[r2SCAN] Ru2Ir3Zn (P4/mmm, No. 123), (110) slab, film thickness 11.5 Å: mean nearest-neighbour distance = 2.605 Å, film thickness measured between the outermost atomic centers = 10.03 Å, shortest nearest-neighbor distance = 2.569 Å
[HSE06] ScAgSe2 (P-3m1, No. 164), (10-10) slab, film thickness 6.7 Å: mean nearest-neighbour distance = 2.670 Å, film thickness measured between the outermost atomic centers = 5.463 Å, shortest nearest-neighbor distance = 2.626 Å
[HSE06] Pb2ZrSnO6 (Pmm2, No. 25), +2% biaxial strain in (001), no Poisson relaxation: mean nearest-neighbour distance = 2.112 Å, minimum distance from Sn to its nearest neighbors = 2.029 Å, distance from tin to the furthest atom in its first coordination sphere = 2.134 Å
[r2SCAN] InAl2BAs4 (R3m, No. 160), (11-20) slab, film thickness 3.9 Å: mean nearest-neighbour distance = 2.264 Å, film thickness measured between the outermost atomic centers = 2.766 Å, shortest nearest-neighbor distance = 1.984 Å
[HSE06] PbZnSSe (R3m, No. 160), keeping the HgZnSSe lattice: mean nearest-neighbour distance = 2.469 Å, average distance from the Pb site to its 4 nearest neighbors = 2.739 Å
[r2SCAN] Ir5GaAl4 (P4/mmm, No. 123), +4.5% shear deformation between [110] and [001]: mean nearest-neighbour distance = 2.542 Å, minimum distance from Ir to its nearest neighbors = 2.536 Å, distance from iridium to the furthest atom in its first coordination sphere = 2.691 Å
[r²SCAN+D3(BJ)] nevskite (BiSe) (P-3m1), +3% shear strain between [11-20] and [0001]: mean nearest-neighbour distance = 2.914 Å, minimum distance from Se to its nearest neighbors = 2.851 Å, distance from selenium to the furthest atom in its first coordination sphere = 3.107 Å
[r2SCAN] Pd2Al (Pnma, No. 62), (100) slab, film thickness 5.4 Å: mean nearest-neighbour distance = 2.556 Å, film thickness measured between the outermost atomic centers = 4.689 Å, shortest nearest-neighbor distance = 2.492 Å